Within DFT (r2SCAN), As2 Mo1 S1 (space group C2/m) (remark: metallic, and in good metals electrons carry most of the heat) is found to have a B/G of 1.64, a longitudinal wave velocity of 4.67 km s⁻¹, a transverse wave speed cT of 2.71 km s⁻¹, a Debye velocity of 3.01 km s⁻¹, a θD of 329 K and a minimum phonon thermal conductivity of 0.76 W m⁻¹ K⁻¹.
Cl5 Mn1 Rb2 (space group I4mm) was studied in r2SCAN+U+rVV10, where its B/G equals 2.37, its longitudinal wave velocity equals 3.02 km s⁻¹, its transverse wave speed cT equals 1.57 km s⁻¹, its Debye velocity equals 1.76 km s⁻¹, its θD equals 169 K and its minimum phonon thermal conductivity equals 0.36 W m⁻¹ K⁻¹.
Within r2SCAN+U, TlCrF4 (space group C2/c) is found to have a B/G of 2.02, a longitudinal wave velocity of 3.45 km s⁻¹, a transverse wave speed cT of 1.88 km s⁻¹, a Debye velocity of 2.10 km s⁻¹, a θD of 256 K and a minimum phonon thermal conductivity of 0.67 W m⁻¹ K⁻¹.
As2 Ca4 N1 (space group I4/mmm) was studied in DFT (r2SCAN) (remark: metallic, and in good metals electrons carry most of the heat), where its B/G equals 1.62, its longitudinal wave velocity equals 5.66 km s⁻¹, its transverse wave speed cT equals 3.29 km s⁻¹, its Debye velocity equals 3.65 km s⁻¹, its θD equals 381 K and its minimum phonon thermal conductivity equals 0.84 W m⁻¹ K⁻¹.
Within DFT (r2SCAN), TaMnCoGa (space group F-43m) is found to have a B/G of 1.76, a longitudinal wave velocity of 5.89 km s⁻¹, a transverse wave speed cT of 3.35 km s⁻¹, a Debye velocity of 3.72 km s⁻¹, a θD of 473 K and a minimum phonon thermal conductivity of 1.3 W m⁻¹ K⁻¹.
SrCo2SbN (space group Cmcm) was studied in DFT (r2SCAN) (remark: metallic, and in good metals electrons carry most of the heat), where its B/G equals 1.34, its longitudinal wave velocity equals 4.38 km s⁻¹, its transverse wave speed cT equals 2.68 km s⁻¹, its Debye velocity equals 2.96 km s⁻¹, its θD equals 344 K and its minimum phonon thermal conductivity equals 0.82 W m⁻¹ K⁻¹.
C6H16N6NiS2 (space group P-1) was studied in r2SCAN+rVV10, where its B/G equals 1.84, its longitudinal wave velocity equals 3.97 km s⁻¹, its transverse wave speed cT equals 2.23 km s⁻¹, its Debye velocity equals 2.48 km s⁻¹, its θD equals 354 K and its minimum phonon thermal conductivity equals 1.1 W m⁻¹ K⁻¹.
In1 Mg3 Pd1 (space group C2/m) was studied in DFT (r2SCAN) (remark: metallic, and in good metals electrons carry most of the heat), where its B/G equals 1.73, its longitudinal wave velocity equals 4.67 km s⁻¹, its transverse wave speed cT equals 2.67 km s⁻¹, its Debye velocity equals 2.96 km s⁻¹, its θD equals 322 K and its minimum phonon thermal conductivity equals 0.74 W m⁻¹ K⁻¹.
Within r2SCAN+U, pyrochlore Hg2Ni2OF6 is found to have a B/G of 3.51, a longitudinal wave velocity of 4.59 km s⁻¹, a transverse wave speed cT of 2.09 km s⁻¹, a Debye velocity of 2.35 km s⁻¹, a θD of 300 K and a minimum phonon thermal conductivity of 0.90 W m⁻¹ K⁻¹.
Within DFT (r2SCAN), Ga2 Pd1 Pt2 Y1 (space group P-3m1) (remark: metallic, and in good metals electrons carry most of the heat) is found to have a B/G of 2.74, a longitudinal wave velocity of 4.18 km s⁻¹, a transverse wave speed cT of 2.07 km s⁻¹, a Debye velocity of 2.33 km s⁻¹, a θD of 267 K and a minimum phonon thermal conductivity of 0.69 W m⁻¹ K⁻¹.
Within DFT (r2SCAN), Cr1 N2 Zn1 (space group Pna21) is found to have a B/G of 2.56, a longitudinal wave velocity of 7.17 km s⁻¹, a transverse wave speed cT of 3.63 km s⁻¹, a Debye velocity of 4.07 km s⁻¹, a θD of 541 K and a minimum phonon thermal conductivity of 1.6 W m⁻¹ K⁻¹.
Ti8Sn (space group I4/mmm) was studied in DFT (r2SCAN) (remark: metallic, and in good metals electrons carry most of the heat), where its B/G equals 2.51, its longitudinal wave velocity equals 5.69 km s⁻¹, its transverse wave speed cT equals 2.90 km s⁻¹, its Debye velocity equals 3.25 km s⁻¹, its θD equals 372 K and its minimum phonon thermal conductivity equals 0.94 W m⁻¹ K⁻¹.
Within DFT (r2SCAN), Sc2 Se1 Zn1 (space group Cmcm) (remark: metallic, and in good metals electrons carry most of the heat) is found to have a B/G of 1.72, a longitudinal wave velocity of 5.50 km s⁻¹, a transverse wave speed cT of 3.15 km s⁻¹, a Debye velocity of 3.50 km s⁻¹, a θD of 385 K and a minimum phonon thermal conductivity of 0.90 W m⁻¹ K⁻¹.
Within DFT (r2SCAN), LaZrO2N (space group Pnma) is found to have a B/G of 1.94, a longitudinal wave velocity of 6.86 km s⁻¹, a transverse wave speed cT of 3.79 km s⁻¹, a Debye velocity of 4.23 km s⁻¹, a θD of 521 K and a minimum phonon thermal conductivity of 1.4 W m⁻¹ K⁻¹.
Within DFT (r2SCAN), Al1 In2 Mg3 (space group Cmmm) (remark: metallic, and in good metals electrons carry most of the heat) is found to have a B/G of 2.05, a longitudinal wave velocity of 4.45 km s⁻¹, a transverse wave speed cT of 2.42 km s⁻¹, a Debye velocity of 2.70 km s⁻¹, a θD of 289 K and a minimum phonon thermal conductivity of 0.67 W m⁻¹ K⁻¹.
C11H11CdNO5 (space group P-1) was studied in r2SCAN+rVV10, where its B/G equals 2.31, its longitudinal wave velocity equals 3.96 km s⁻¹, its transverse wave speed cT equals 2.07 km s⁻¹, its Debye velocity equals 2.32 km s⁻¹, its θD equals 319 K and its minimum phonon thermal conductivity equals 0.96 W m⁻¹ K⁻¹.
Ba2 Mg1 Sc1 Se5 (space group Cmc21) was studied in r2SCAN+rVV10 (remark: metallic, and in good metals electrons carry most of the heat), where its B/G equals 2.67, its longitudinal wave velocity equals 3.53 km s⁻¹, its transverse wave speed cT equals 1.76 km s⁻¹, its Debye velocity equals 1.98 km s⁻¹, its θD equals 194 K and its minimum phonon thermal conductivity equals 0.43 W m⁻¹ K⁻¹.
Within r2SCAN+rVV10, BS2 (space group P21/c) is found to have a B/G of 1.63, a longitudinal wave velocity of 3.97 km s⁻¹, a transverse wave speed cT of 2.31 km s⁻¹, a Debye velocity of 2.56 km s⁻¹, a θD of 279 K and a minimum phonon thermal conductivity of 0.64 W m⁻¹ K⁻¹.
Within r2SCAN+rVV10, C10H10N2O4 (space group P21/c) is found to have a B/G of 2.68, a longitudinal wave velocity of 3.46 km s⁻¹, a transverse wave speed cT of 1.73 km s⁻¹, a Debye velocity of 1.94 km s⁻¹, a θD of 269 K and a minimum phonon thermal conductivity of 0.84 W m⁻¹ K⁻¹.
Bi2 La3 S1 (space group P-3m1) was studied in r2SCAN+rVV10 (remark: metallic, and in good metals electrons carry most of the heat), where its B/G equals 1.78, its longitudinal wave velocity equals 3.81 km s⁻¹, its transverse wave speed cT equals 2.16 km s⁻¹, its Debye velocity equals 2.40 km s⁻¹, its θD equals 224 K and its minimum phonon thermal conductivity equals 0.44 W m⁻¹ K⁻¹.
ScZrSi (space group P-62m) was studied in DFT (r2SCAN) (remark: metallic, and in good metals electrons carry most of the heat), where its B/G equals 1.63, its longitudinal wave velocity equals 6.57 km s⁻¹, its transverse wave speed cT equals 3.81 km s⁻¹, its Debye velocity equals 4.23 km s⁻¹, its θD equals 467 K and its minimum phonon thermal conductivity equals 1.1 W m⁻¹ K⁻¹.
Within r2SCAN+rVV10, Al1 Ga1 Se3 (space group Cc) is found to have a B/G of 1.56, a longitudinal wave velocity of 3.98 km s⁻¹, a transverse wave speed cT of 2.34 km s⁻¹, a Debye velocity of 2.59 km s⁻¹, a θD of 265 K and a minimum phonon thermal conductivity of 0.57 W m⁻¹ K⁻¹.
In1 Mg1 Y6 (space group P4/mmm) was studied in DFT (r2SCAN) (remark: metallic, and in good metals electrons carry most of the heat), where its B/G equals 1.73, its longitudinal wave velocity equals 4.05 km s⁻¹, its transverse wave speed cT equals 2.31 km s⁻¹, its Debye velocity equals 2.57 km s⁻¹, its θD equals 246 K and its minimum phonon thermal conductivity equals 0.50 W m⁻¹ K⁻¹.